Ba1 F2 O7 Si2 Y2 (P-1, #2), hole carriers by r²SCAN with spin–orbit coupling (remark: The holes are so heavy that they may hop rather than move in bands, which the calculation assumes) -> Seebeck coefficient S at room temperature and doping concentration 1e+18 cm⁻³ 702 μV K⁻¹, Seebeck coefficient S at room temperature and doping concentration 1e+19 cm⁻³ 504 μV K⁻¹, Seebeck coefficient S at room temperature and doping concentration 1e+20 cm⁻³ 305 μV K⁻¹, Seebeck coefficient S at room temperature and doping concentration 1e+21 cm⁻³ 107 μV K⁻¹
Bi3InSe6 (R3m), electrons by r²SCAN with spin–orbit coupling (remark: The undoped crystal's own electrons and holes change the coefficient by 10 μV/K or more up to 10¹⁹ per cm³ at 600 K and up to 10¹⁹ at 900 K, and the second set's often at heavier doping and lower temperature too. Those values hang on the gap, and on giving electrons and holes the same relaxation time. r2SCAN usually makes a gap too narrow. HSE06 gives these bands a gap of 0.29 eV) -> Seebeck coefficient S at room temperature and doping concentration 1e+18 cm⁻³ -291 μV K⁻¹, Seebeck coefficient S at room temperature and doping concentration 1e+19 cm⁻³ -130 μV K⁻¹, Seebeck coefficient S at room temperature and doping concentration 1e+20 cm⁻³ -24 μV K⁻¹
Cu2CdIn2Se5 (Cm), electrons by r²SCAN with spin–orbit coupling (remark: The undoped crystal's own electrons and holes change the coefficient by 10 μV/K or more up to 10¹⁸ per cm³ at 300 K, up to 10¹⁹ at 600 K and up to 10¹⁹ at 900 K, and the second set's often at heavier doping and lower temperature too. Those values hang on the gap, and on giving electrons and holes the same relaxation time. r2SCAN can close a real gap. HSE06 gives these bands a gap of 0.58 eV) -> Seebeck coefficient S at room temperature and doping concentration 1e+18 cm⁻³ -47 μV K⁻¹, Seebeck coefficient S at room temperature and doping concentration 1e+19 cm⁻³ -51 μV K⁻¹
Mo3 S2 Se2 Te2 (P3m1, #156), hole carriers by HSE06 with spin–orbit coupling -> Seebeck coefficient S at room temperature and doping concentration 1e+18 cm⁻³ 22 μV K⁻¹, Seebeck coefficient S at room temperature and doping concentration 1e+19 cm⁻³ 22 μV K⁻¹, Seebeck coefficient S at room temperature and doping concentration 1e+20 cm⁻³ 20 μV K⁻¹, Seebeck coefficient S at room temperature and doping concentration 1e+21 cm⁻³ 15 μV K⁻¹
Ge2 S1 Te1 (P2₁/m, #11), free carriers (electrons) by r²SCAN with spin–orbit coupling (remark: The undoped crystal's own electrons and holes change the coefficient by 10 μV/K or more up to 10¹⁸ per cm³ at 600 K and up to 10¹⁹ at 900 K, and the second set's often at heavier doping and lower temperature too. Those values, of which some even have their sign reversed, hang on the gap, and on giving electrons and holes the same relaxation time. r2SCAN usually makes a gap too narrow. HSE06 gives these bands a gap of 0.83 eV) -> Seebeck coefficient S at room temperature and doping concentration 1e+18 cm⁻³ -433 μV K⁻¹, Seebeck coefficient S at room temperature and doping concentration 1e+19 cm⁻³ -242 μV K⁻¹, Seebeck coefficient S at room temperature and doping concentration 1e+20 cm⁻³ -98 μV K⁻¹, Seebeck coefficient S at room temperature and doping concentration 1e+21 cm⁻³ -68 μV K⁻¹
In4Se3S (P63mc), electrons by HSE06 with spin–orbit coupling -> Seebeck coefficient S at room temperature and doping concentration 1e+18 cm⁻³ -255 μV K⁻¹, Seebeck coefficient S at room temperature and doping concentration 1e+19 cm⁻³ -97 μV K⁻¹, Seebeck coefficient S at room temperature and doping concentration 1e+20 cm⁻³ -22 μV K⁻¹
C1 N5 O2 Rb1 (Cc, #9), hole carriers by r²SCAN with spin–orbit coupling (remark: The holes are so heavy that they may hop rather than move in bands, which the calculation assumes) -> Seebeck coefficient S at room temperature and doping concentration 1e+18 cm⁻³ 826 μV K⁻¹, Seebeck coefficient S at room temperature and doping concentration 1e+19 cm⁻³ 628 μV K⁻¹, Seebeck coefficient S at room temperature and doping concentration 1e+20 cm⁻³ 429 μV K⁻¹, Seebeck coefficient S at room temperature and doping concentration 1e+21 cm⁻³ 229 μV K⁻¹
Hf2TiO6 (P42/mnm), electrons by HSE06 with spin–orbit coupling -> Seebeck coefficient S at room temperature and doping concentration 1e+18 cm⁻³ -772 μV K⁻¹, Seebeck coefficient S at room temperature and doping concentration 1e+19 cm⁻³ -574 μV K⁻¹, Seebeck coefficient S at room temperature and doping concentration 1e+20 cm⁻³ -377 μV K⁻¹, Seebeck coefficient S at room temperature and doping concentration 1e+21 cm⁻³ -190 μV K⁻¹
tungsten trioxide (Pbcm, #57), hole carriers by r²SCAN with spin–orbit coupling -> Seebeck coefficient S at room temperature and doping concentration 1e+18 cm⁻³ 665 μV K⁻¹, Seebeck coefficient S at room temperature and doping concentration 1e+19 cm⁻³ 467 μV K⁻¹, Seebeck coefficient S at room temperature and doping concentration 1e+20 cm⁻³ 270 μV K⁻¹, Seebeck coefficient S at room temperature and doping concentration 1e+21 cm⁻³ 95 μV K⁻¹
Rb1 S2 Sm1 (R-3m, #166), free carriers (electrons) by r²SCAN with spin–orbit coupling -> Seebeck coefficient S at room temperature and doping concentration 1e+18 cm⁻³ -534 μV K⁻¹, Seebeck coefficient S at room temperature and doping concentration 1e+19 cm⁻³ -337 μV K⁻¹, Seebeck coefficient S at room temperature and doping concentration 1e+20 cm⁻³ -155 μV K⁻¹, Seebeck coefficient S at room temperature and doping concentration 1e+21 cm⁻³ -42 μV K⁻¹
orthorhombic barium fluoride (Pnma, #62), free carriers (electrons) by HSE06 with spin–orbit coupling -> Seebeck coefficient S at room temperature and doping concentration 1e+18 cm⁻³ -478 μV K⁻¹, Seebeck coefficient S at room temperature and doping concentration 1e+19 cm⁻³ -284 μV K⁻¹, Seebeck coefficient S at room temperature and doping concentration 1e+20 cm⁻³ -122 μV K⁻¹, Seebeck coefficient S at room temperature and doping concentration 1e+21 cm⁻³ -32 μV K⁻¹
F6 Ga1 Rh1 (R-3, #148), hole carriers by r²SCAN with spin–orbit coupling (remark: The holes are so heavy that they may hop rather than move in bands, which the calculation assumes) -> Seebeck coefficient S at room temperature and doping concentration 1e+18 cm⁻³ 847 μV K⁻¹, Seebeck coefficient S at room temperature and doping concentration 1e+19 cm⁻³ 649 μV K⁻¹, Seebeck coefficient S at room temperature and doping concentration 1e+20 cm⁻³ 450 μV K⁻¹, Seebeck coefficient S at room temperature and doping concentration 1e+21 cm⁻³ 249 μV K⁻¹
C1 Cd1 F1 O3 Rb1 (P-6m2, #187), free carriers (electrons) by r²SCAN with spin–orbit coupling -> Seebeck coefficient S at room temperature and doping concentration 1e+18 cm⁻³ -386 μV K⁻¹, Seebeck coefficient S at room temperature and doping concentration 1e+19 cm⁻³ -197 μV K⁻¹, Seebeck coefficient S at room temperature and doping concentration 1e+20 cm⁻³ -60 μV K⁻¹
Cs2B12H12 (Fm-3), holes by r²SCAN with spin–orbit coupling (remark: The holes are so heavy that they may hop rather than move in bands, which the calculation assumes) -> Seebeck coefficient S at room temperature and doping concentration 1e+18 cm⁻³ 924 μV K⁻¹, Seebeck coefficient S at room temperature and doping concentration 1e+19 cm⁻³ 726 μV K⁻¹, Seebeck coefficient S at room temperature and doping concentration 1e+20 cm⁻³ 528 μV K⁻¹, Seebeck coefficient S at room temperature and doping concentration 1e+21 cm⁻³ 330 μV K⁻¹
antifluorite potassium sulfide, free carriers (electrons) by r²SCAN with spin–orbit coupling -> Seebeck coefficient S at room temperature and doping concentration 1e+18 cm⁻³ -368 μV K⁻¹, Seebeck coefficient S at room temperature and doping concentration 1e+19 cm⁻³ -181 μV K⁻¹, Seebeck coefficient S at room temperature and doping concentration 1e+20 cm⁻³ -53 μV K⁻¹
yttrium fluorosulfide (P6₃/mmc, #194), free carriers (electrons) by HSE06 with spin–orbit coupling -> Seebeck coefficient S at room temperature and doping concentration 1e+18 cm⁻³ -559 μV K⁻¹, Seebeck coefficient S at room temperature and doping concentration 1e+19 cm⁻³ -362 μV K⁻¹, Seebeck coefficient S at room temperature and doping concentration 1e+20 cm⁻³ -175 μV K⁻¹, Seebeck coefficient S at room temperature and doping concentration 1e+21 cm⁻³ -53 μV K⁻¹
P1 Rh1 S4 (P-1, #2), free carriers (electrons) by r²SCAN with spin–orbit coupling (remark: The undoped crystal's own electrons and holes change the coefficient by 10 μV/K or more up to 10¹⁸ per cm³ at 900 K, and the second set's often at heavier doping and lower temperature too. Those values hang on the gap, and on giving electrons and holes the same relaxation time. r2SCAN usually makes a gap too narrow. HSE06 gives these bands a gap of 2.11 eV) -> Seebeck coefficient S at room temperature and doping concentration 1e+18 cm⁻³ -615 μV K⁻¹, Seebeck coefficient S at room temperature and doping concentration 1e+19 cm⁻³ -417 μV K⁻¹, Seebeck coefficient S at room temperature and doping concentration 1e+20 cm⁻³ -229 μV K⁻¹, Seebeck coefficient S at room temperature and doping concentration 1e+21 cm⁻³ -79 μV K⁻¹
H4 K2 N2 O2 Si1 (P2₁/c, #14), hole carriers by HSE06 with spin–orbit coupling (remark: The holes are so heavy that they may hop rather than move in bands, which the calculation assumes) -> Seebeck coefficient S at room temperature and doping concentration 1e+18 cm⁻³ 793 μV K⁻¹, Seebeck coefficient S at room temperature and doping concentration 1e+19 cm⁻³ 595 μV K⁻¹, Seebeck coefficient S at room temperature and doping concentration 1e+20 cm⁻³ 396 μV K⁻¹, Seebeck coefficient S at room temperature and doping concentration 1e+21 cm⁻³ 197 μV K⁻¹
Ag2 Se3 Si1 (P2₁/c, #14), free carriers (electrons) by r²SCAN with spin–orbit coupling -> Seebeck coefficient S at room temperature and doping concentration 1e+18 cm⁻³ -272 μV K⁻¹, Seebeck coefficient S at room temperature and doping concentration 1e+19 cm⁻³ -106 μV K⁻¹, Seebeck coefficient S at room temperature and doping concentration 1e+20 cm⁻³ -30 μV K⁻¹
CaAu2(SO4)4 (C2/m), holes by r²SCAN with spin–orbit coupling (remark: The holes are so heavy that they may hop rather than move in bands, which the calculation assumes) -> Seebeck coefficient S at room temperature and doping concentration 1e+18 cm⁻³ 766 μV K⁻¹, Seebeck coefficient S at room temperature and doping concentration 1e+19 cm⁻³ 568 μV K⁻¹, Seebeck coefficient S at room temperature and doping concentration 1e+20 cm⁻³ 369 μV K⁻¹, Seebeck coefficient S at room temperature and doping concentration 1e+21 cm⁻³ 162 μV K⁻¹
HgCd4Te5 (R3m), holes by HSE06 with spin–orbit coupling -> Seebeck coefficient S at room temperature and doping concentration 1e+18 cm⁻³ 400 μV K⁻¹, Seebeck coefficient S at room temperature and doping concentration 1e+19 cm⁻³ 214 μV K⁻¹, Seebeck coefficient S at room temperature and doping concentration 1e+20 cm⁻³ 75 μV K⁻¹
ZrSe5 (Cmcm), holes by r²SCAN with spin–orbit coupling (remark: The undoped crystal's own electrons and holes change the coefficient by 10 μV/K or more up to 10¹⁸ per cm³ at 300 K, up to 10¹⁹ at 600 K and up to 10²⁰ at 900 K, and the second set's often at heavier doping and lower temperature too. Those values, of which some even have their sign reversed, hang on the gap, and on giving electrons and holes the same relaxation time. r2SCAN usually makes a gap too narrow. HSE06 gives these bands a gap of 0.19 eV) -> Seebeck coefficient S at room temperature and doping concentration 1e+18 cm⁻³ 185 μV K⁻¹, Seebeck coefficient S at room temperature and doping concentration 1e+19 cm⁻³ 194 μV K⁻¹, Seebeck coefficient S at room temperature and doping concentration 1e+20 cm⁻³ 46 μV K⁻¹
Ga1 La1 O5 Ti1 (C2/c, #15), hole carriers by HSE06 with spin–orbit coupling -> Seebeck coefficient S at room temperature and doping concentration 1e+18 cm⁻³ 691 μV K⁻¹, Seebeck coefficient S at room temperature and doping concentration 1e+19 cm⁻³ 493 μV K⁻¹, Seebeck coefficient S at room temperature and doping concentration 1e+20 cm⁻³ 298 μV K⁻¹, Seebeck coefficient S at room temperature and doping concentration 1e+21 cm⁻³ 130 μV K⁻¹
KNaTeO3·3H2O (P31c), electrons by HSE06 with spin–orbit coupling -> Seebeck coefficient S at room temperature and doping concentration 1e+18 cm⁻³ -639 μV K⁻¹, Seebeck coefficient S at room temperature and doping concentration 1e+19 cm⁻³ -441 μV K⁻¹, Seebeck coefficient S at room temperature and doping concentration 1e+20 cm⁻³ -247 μV K⁻¹, Seebeck coefficient S at room temperature and doping concentration 1e+21 cm⁻³ -78 μV K⁻¹